{"compound": "baddeleyite-type hafnium oxide", "system": "In_Hf–Fᵢ complex", "method": "r2SCAN meta-GGA", "remark": "In_Hf–F_i can rearrange into a lower defect", "metastable transition level above valence band (-1/-2) [eV]": 1.03}